First-principles data

At the r²SCAN+U level, CrDyO6Te [P-31c, No. 163] shows an average phonon frequency of the Dy atoms of 124 cm^-1, an average phonon frequency of the Cr atoms of 333 cm^-1, an average phonon frequency of the Te atoms of 263 cm^-1 and an average phonon frequency of the O atoms of 472 cm^-1.
At the r²SCAN+rVV10 level, the strontium phosphide Sr2P3 [P21/c, No. 14] shows an elastic stiffness C11 of 88.2 GPa, an elastic stiffness C12 of 38.4 GPa, an elastic stiffness C13 of 22.4 GPa, an elastic stiffness C22 of 90.8 GPa, an elastic stiffness C23 of 24.0 GPa and an elastic stiffness C33 of 79.1 GPa.
At the r²SCAN+rVV10 level, H6KN2S [C2/c, No. 15] shows a formation enthalpy of -0.5 eV/atom.
According to HSE06, Pd5Se4 [P21/c] has a calculated band gap Eg of 0.0 eV.